Calculated properties

r²SCAN run on NiTiZr [P4/nmm] finished: convex hull distance ΔE_hull = 16 meV atom⁻¹, cohesion energy = 5.31 eV/atom, total DOS at the Fermi energy = 0.50 per eV per atom, bare Sommerfeld coefficient = 3.57 mJ/(mol K²), ρ_calc = 6.34 g/cc
r²SCAN run on AgPd2Cr [P4/mmm] finished: convex hull distance ΔE_hull = 41 meV atom⁻¹, cohesion energy = 3.73 eV/atom, total DOS at the Fermi energy = 0.60 per eV per atom, bare Sommerfeld coefficient = 5.64 mJ/(mol K²), ρ_calc = 10.03 g/cc
r²SCAN run on ScPd2Zn [Fm-3m] finished: convex hull distance ΔE_hull = 14 meV atom⁻¹, cohesion energy = 4.22 eV/atom, total DOS at the Fermi energy = 0.56 per eV per atom, bare Sommerfeld coefficient = 5.32 mJ/(mol K²), ρ_calc = 8.52 g/cc
PBEsol+DMFT run on Sc2ZrCo3 [P4/mmm] finished: Sommerfeld coefficient = 22.374 mJ/(mol K²)
PBEsol+DMFT run on Be3Fe [P4/mmm] (remark: not the ground state) finished: Sommerfeld coefficient = 21.872 mJ/(mol K²)
PBEsol+DMFT run on L12 Ir3Ti [Pm-3m] finished: Sommerfeld coefficient = 6.280 mJ/(mol K²)
r2SCAN+rVV10 run on platinum diselenide (PtSe2) [R-3m] finished: entropy of lattice vibrations at 50 K = 11.1 J/(mol K), entropy of lattice vibrations at 100 K = 33.9 J/(mol K), entropy of lattice vibrations at 200 K = 74.1 J/(mol K), entropy of lattice vibrations at 298 K = 101.4 J/(mol K), entropy of lattice vibrations at 600 K = 152.1 J/(mol K), entropy of lattice vibrations at 1000 K = 189.9 J/(mol K)
r2SCAN+U run on La2Co2O5 [Pnma] finished: entropy of lattice vibrations at 50 K = 21.6 J/(mol K), entropy of lattice vibrations at 100 K = 66.6 J/(mol K), entropy of lattice vibrations at 200 K = 155.7 J/(mol K), entropy of lattice vibrations at 298 K = 225.9 J/(mol K), entropy of lattice vibrations at 600 K = 369.0 J/(mol K), entropy of lattice vibrations at 1000 K = 480.6 J/(mol K)
r²SCAN run on Ru2La7Ge2 [Imm2] finished: convex hull distance ΔE_hull = 97 meV atom⁻¹, cohesion energy = 4.87 eV/atom, total DOS at the Fermi energy = 0.86 per eV per atom, bare Sommerfeld coefficient = 22.3 mJ/(mol K²), ρ_calc = 6.98 g/cc
r²SCAN run on AlRu2Sc6 [Immm] finished: convex hull distance ΔE_hull = 46 meV atom⁻¹, cohesion energy = 4.90 eV/atom, total DOS at the Fermi energy = 0.75 per eV per atom, bare Sommerfeld coefficient = 15.84 mJ/(mol K²), ρ_calc = 4.45 g/cc
r2SCAN+rVV10 run on TlCu(CO3)(OH) [P63/m] finished: constant-volume heat capacity at 50 K = 40.8 J/(mol K), constant-volume heat capacity at 100 K = 72.0 J/(mol K), constant-volume heat capacity at 200 K = 107.2 J/(mol K), constant-volume heat capacity at 298 K = 129.6 J/(mol K), constant-volume heat capacity at 600 K = 164.8 J/(mol K), constant-volume heat capacity at 1000 K = 180.8 J/(mol K)
r2SCAN+U run on FeYBa2O6 [Fm-3m] finished: constant-volume heat capacity at 50 K = 38 J/(mol K), constant-volume heat capacity at 100 K = 97 J/(mol K), constant-volume heat capacity at 200 K = 171 J/(mol K), constant-volume heat capacity at 298 K = 205 J/(mol K), constant-volume heat capacity at 600 K = 236 J/(mol K), constant-volume heat capacity at 1000 K = 245 J/(mol K)
r²SCAN run on In3CuIr2La3 [P-62m] finished: convex hull distance ΔE_hull = 0.0 meV atom⁻¹, cohesion energy = 4.81 eV/atom, total DOS at the Fermi energy = 0.64 per eV per atom, bare Sommerfeld coefficient = 13.59 mJ/(mol K²), ρ_calc = 9.65 g/cc, ΔE_f with SOC = -0.676 eV/atom
r²SCAN run on Fe69Cr21Nb10 glass (remark: a learned potential made the glass; some cells are partly ordered) finished: vibrational entropy at 300 K = 3.68 k_B per atom, ZPVE = 35.0 meV atom⁻¹
r²SCAN run on Np2O4F [R-3m] finished: convex hull distance ΔE_hull = 86 meV atom⁻¹, cohesion energy = 6.47 eV/atom, total DOS at the Fermi energy = 0.79 per eV per atom, bare Sommerfeld coefficient = 13.02 mJ/(mol K²), ρ_calc = 9.81 g/cc, ΔE_f with SOC = -3.491 eV/atom
r²SCAN run on Cu3Ta2Ge [P63/mmc] finished: convex hull distance ΔE_hull = 87 meV atom⁻¹, cohesion energy = 5.35 eV/atom, total DOS at the Fermi energy = 0.78 per eV per atom, bare Sommerfeld coefficient = 11.04 mJ/(mol K²), ρ_calc = 12.57 g/cc, ΔE_f with SOC = -0.110 eV/atom
r²SCAN run on CuMg2V2O8 [P21/c] finished: entropy of lattice vibrations at 50 K = 8 J/(mol K), entropy of lattice vibrations at 100 K = 43 J/(mol K), entropy of lattice vibrations at 200 K = 135 J/(mol K), entropy of lattice vibrations at 298 K = 218 J/(mol K), entropy of lattice vibrations at 600 K = 407 J/(mol K), entropy of lattice vibrations at 1000 K = 562 J/(mol K)
r²SCAN run on Al2GaIr2FeTi3 [Amm2] finished: convex hull distance ΔE_hull = 75 meV atom⁻¹, cohesion energy = 5.50 eV/atom, total DOS at the Fermi energy = 0.30 per eV per atom, bare Sommerfeld coefficient = 6.48 mJ/(mol K²), ρ_calc = 8.85 g/cc, ΔE_f with SOC = -0.720 eV/atom
r2SCAN+rVV10 run on amorphous Sb38Ge27S35 (remark: a learned potential made the glass) finished: vibrational entropy at 300 K = 4.58 k_B per atom, ZPVE = 30.1 meV atom⁻¹
r²SCAN run on Zr3Y4O12 [P-1] finished: constant-volume heat capacity at 50 K = 44 J/(mol K), constant-volume heat capacity at 100 K = 142 J/(mol K), constant-volume heat capacity at 200 K = 294 J/(mol K), constant-volume heat capacity at 298 K = 370 J/(mol K), constant-volume heat capacity at 600 K = 443 J/(mol K), constant-volume heat capacity at 1000 K = 462 J/(mol K)
r²SCAN run on LiKS [P4/nmm] finished: entropy of lattice vibrations at 50 K = 6.9 J/(mol K), entropy of lattice vibrations at 100 K = 25.8 J/(mol K), entropy of lattice vibrations at 200 K = 61.2 J/(mol K), entropy of lattice vibrations at 298 K = 86.7 J/(mol K), entropy of lattice vibrations at 600 K = 136.5 J/(mol K), entropy of lattice vibrations at 1000 K = 174.0 J/(mol K)
r²SCAN run on IrRhMg2 [Cm] finished: convex hull distance ΔE_hull = 31 meV atom⁻¹, cohesion energy = 4.40 eV/atom, total DOS at the Fermi energy = 0.28 per eV per atom, bare Sommerfeld coefficient = 2.60 mJ/(mol K²), ρ_calc = 9.34 g/cc, ΔE_f with SOC = -0.396 eV/atom
r²SCAN run on Mo2As3P [Cm] finished: convex hull distance ΔE_hull = 39 meV atom⁻¹, cohesion energy = 4.21 eV/atom, total DOS at the Fermi energy = 0.26 per eV per atom, bare Sommerfeld coefficient = 3.66 mJ/(mol K²), ρ_calc = 7.59 g/cc
r²SCAN run on InAg4Sc2 [R-3m] finished: convex hull distance ΔE_hull = 77 meV atom⁻¹, cohesion energy = 3.37 eV/atom, total DOS at the Fermi energy = 0.45 per eV per atom, bare Sommerfeld coefficient = 7.42 mJ/(mol K²), ρ_calc = 7.84 g/cc